DFT results

Experimentally, the interface of AlP with GaP (zincblende) has a valence band offset of 0.55 eV (GaP's edge is the higher). HSE06 + SOC predicts that AlP/GaP on Al0.5Ga0.5P(001) has an electron barrier from AlP into GaP of 0.572 eV, a hole barrier from AlP into GaP of -0.617 eV, a calculated band gap of AlP of 2.227 eV and a calculated band gap of GaP of 2.182 eV.

r2SCAN meta-GGA predicts that Sm₃RuO₇ (space group Amm2, no. 38) has a total moment (4f moments not included) of 0.00 μB per formula unit.

r2SCAN meta-GGA predicts that Cs₂Ca₂P₆O₁₈·2H₂O (space group P2₁/c, no. 14) has a m* of holes at 8° from the c-axis of 24 mₑ and a hole eff. mass (b direction) of 26 mₑ.

r2SCAN meta-GGA predicts that ordered Sr₁.₂₅Ca₀.₇₅Si (space group Pm, no. 6) has an ε(0) of 25.